Simulation summary

| compound | space group | theory | result |
|---|---|---|---|
| Ba2GeAs2 | P21/c, No. 14 | r2SCAN+rVV10 | mean Ba on-site force constant 65 N/m; mean Ge on-site force constant 148 N/m; mean As on-site force constant 90 N/m |
| FeOsO4 | I41md, No. 109 | r2SCAN+U | mean Fe on-site force constant 209 N/m; mean Os on-site force constant 587 N/m; mean O on-site force constant 233 N/m |
| antiperovskite Tb3InN | - | r2SCAN | mean Tb on-site force constant 122 N/m; mean In on-site force constant 75 N/m; mean N on-site force constant 134 N/m |
| Cu2GaAlTe4 | I-4, No. 82 | r2SCAN+rVV10 | mean Cu on-site force constant 71 N/m; mean Ga on-site force constant 126 N/m; mean Al on-site force constant 136 N/m; mean Te on-site force constant 135 N/m |